crystal & space group & theory & result \\
\hline
Sn2ZnCdK4 & Cm, monoclinic & PET-OMAD-S (machine-learned potential) & unit cell volume (48 atoms) 1698 Å³; volume per atom 35.37 Å³ \\
In4Ag3 & P-3, trigonal & DFT (r2SCAN) & unit-cell volume 461.2 Å³; number of atoms in the cell 21 \\
Ga2FeMoGe2 & P-4m2, tetragonal & DFT (LDA) & unit-cell volume (6 atoms) 91.04 Å³ \\
tetrataenite (NiFe) & - & DFT-PBEsol & unit cell volume 21.76 Å³; number of atoms in the cell 2 \\
ordered Sn0.625Ge0.375 & P-43m, cubic & DFT-PBE & unit-cell volume (8 atoms) 252.3 Å³ \\
AlInPSb & R3m, rhombohedral & PET-OMat-S (machine-learned potential) & unit cell volume (hexagonal axes) 338.5 Å³; number of formula units Z 3 \\
Ba2SbI & R-3m & HSEsol & unit-cell volume (hexagonal axes, 12 atoms) 534.1 Å³ \\
RhMoZrHf & P4mm, tetragonal & DFT-PBEsol & unit cell volume (Z = 1) 69.62 Å³; volume per atom 17.40 Å³ \\
Ni3Ti & I4/mmm, tetragonal & DFT-PBEsol & volume of the unit cell 90.47 Å³; number of formula units Z 2; volume per atom 11.31 Å³ \\
PtTlH2Cl8 & C2/m, monoclinic & r²SCAN+rVV10 & unit cell volume (Z = 2) 554.2 Å³ \\
CaSr2BaSe4 & P2/m, monoclinic & PET-OMAD-S+D3(BJ) (machine-learned potential) & unit-cell volume 231.3 Å³; number of formula units Z 1 \\
PtCaP & P-6m2, hexagonal & DFT-PBEsol & conventional cell volume (3 atoms) 58.59 Å³ \\